TaPt6Zn (P4/mmm) | r2SCAN meta-GGA | formation energy -0.64 eV per atom
Rb₂CuAuC₄ (P4/mmm), 1/1 SL | AM05 | formation energy 0.30 eV per atom
In₂RhS₄ (Imma) | r2SCAN meta-GGA | formation energy -0.67 eV per atom
C₅H₃Cl₂HgI₂N (C2/c) | r2SCAN+rVV10 | formation energy -0.11 eV per atom